Computed values

formula	system	functional	binding energy of the two layers [J/m²]
Bi2S3	sheet, two layers, turned 180°, S over S	PBE+D3(BJ)	0.194
InSe	2D slab, bilayer, 180° twist, Se on top of In	PET-MAD-S 1.6+D3(BJ) (machine-learned potential)	0.293